First-principles data

According to r²SCAN+U, Sr2V3O8(OH) in P21/m has a conduction-band density-of-states effective mass of 10 mₑ, a NC (300 K) of 8.2e+20 cm⁻³, a separation between the lowest conduction band and the next one of the same spin of 0.47 eV, a valence band DOS mass of 22 mₑ, an effective density of states in the valence band at 300 K of 2.6e+21 cm⁻³ and a spacing between the uppermost valence band and the next one of like spin of 0.15 eV.
At the r2SCAN meta-GGA level, tetragonal HfTa3Mo4 in P4/mmm, #123 shows a volume of 16.9 A^3/atom.
At the r²SCAN+rVV10 level, cubic LaAlO3 (110) on top of RbHgF3 (110) shows an ideal work of separation of 1.84 J/m², a smallest cross-interface atomic separation of 1.85 Å and an interfacial dipole of 1.18 eV.
According to r²SCAN+U shifted to the HSE06 gap, trigonal MnInPaO6 in P312, #149 has a static refractive index n(0) of 2.27, a clamped-ion dielectric permittivity ε(∞) of 5.14, an index of refraction at 589 nm of 2.37, a Δn(λ → ∞) of 0.010, a birefringence at 589 nm of 0.009 and a νd of 17.
According to r2SCAN meta-GGA, tetragonal La2CoInGa in P4/mmm, #123 has a shear modulus of elasticity of 25.8 GPa, an elastic modulus (E) of 67.7 GPa, a Poisson's ratio ν of 0.31, a density ρ of 6.73 g/cm3, a bulk modulus of elasticity of 59.1 GPa and a universal anisotropy index A^U of 1.6.
According to r²SCAN+rVV10, monoclinic Li2PbI4 in C2/m, #12 has a mean Bader effective charge QB of Li of 0.90 e, a mean Bader effective charge QB of Pb of 1.02 e and a mean Bader effective charge QB of I of -0.71 e.
At the r2SCAN meta-GGA level, tetragonal Sr2Rh4BiAs3 in P-4m2, #115 shows a principal EFG component Vzz at the Sr site of 2.15 ×10²¹ V/m², an EFG asymmetry parameter η at the Sr site of 0.27, a modulus of the strontium nuclear quadrupole coupling e²Qq/h of 15.9 MHz, a highest zero-field quadrupole resonance frequency of the Sr nuclei of 2.63 MHz, a principal EFG component Vzz at the Bi site of -54.7 ×10²¹ V/m² and an EFG asymmetry parameter η at the Bi site of 0.00.
At the r²SCAN with HSE06 band edges level, Nd on Sn's site in TiSnO4 in I41md (in the growth that favours it most) shows an E_form at the VBM (q = +1) of 3.40 eV and an E_form at the VBM (q = -1) of 3.81 eV.